formula; space group; theory; cell volume per atom [A^3/atom]
tetragonal CdAs2 (cadmium diarsenide); I4122; SevenNet-l3i5+D3(BJ) (machine-learned potential); 24.8